Simulation summary

According to GGA-PBE, rhombohedral ordered Ga0.5Al0.5Sb [R3m] has a unit cell volume (hexagonal axes) of 361.6 Å³ and a number of atoms in the cell of 12.
According to HSE, RaPbCl6 [R-3] has a unit cell volume (hexagonal axes, 24 atoms) of 697.4 Å³ and a volume per atom of 29.06 Å³.
At the HSE level, Zn3CoO4 [P3m1] shows a unit cell volume (Z = 1) of 95.60 Å³ and a volume per atom of 11.95 Å³.
At the r2SCAN+rVV10 level, Rb4AcU3Te8 [R-3m] shows a unit cell volume (hexagonal axes) of 1927 Å³ and a number of formula units Z of 3.
At the r²SCAN level, tetragonal Ni9AlSn2 [P4/mmm] shows a unit cell volume (12 atoms) of 144.4 Å³.
At the r²SCAN level, cubic Ti3CrO [Pm-3m] shows a unit cell volume (5 atoms) of 69.50 Å³.
At the r²SCAN level, orthorhombic Ba3Ti2O7 [Fmm2] shows a unit cell volume (Z = 4) of 691.2 Å³.
At the HSEsol level, KGd3O2NI3 [Fmmm] shows a unit cell volume of 2102 Å³ and a number of formula units Z of 8.
According to r²SCAN, tetragonal Rb2CaTeO4F2 [I4/mmm] has a unit cell volume (20 atoms) of 309.4 Å³.
According to PET-OMat-S (machine-learned potential), tetragonal Y5PtAu4 [P4/mmm] has a unit cell volume (10 atoms) of 229.9 Å³ and a volume per atom of 22.99 Å³.
At the r²SCAN level, RuO4 [I-43m] shows a unit cell volume of 179.6 Å³, a number of atoms in the cell of 10 and a volume per atom of 17.96 Å³.
According to HISS, trigonal Hg2MgSSe2 [P3m1] has a unit cell volume (Z = 2) of 321.0 Å³.
At the r²SCAN level, orthorhombic Zr3Ti3Mn2CoPd3 [Cmm2] shows a unit cell volume (Z = 2) of 375.2 Å³.
According to r²SCAN, tetragonal Pd2AuIn2 [P4/mbm] has a unit cell volume of 182.0 Å³ and a number of formula units Z of 2.
At the PET-MAD-S 1.6 (machine-learned potential) level, zinc-blende GaAs [F-43m] shows a unit cell volume (Z = 4) of 182.6 Å³.
At the MACE-MPA-0 (machine-learned potential) level, tetragonal NpCuSbO [P4/nmm] shows a unit cell volume of 147.3 Å³, a number of atoms in the cell of 8 and a volume per atom of 18.41 Å³.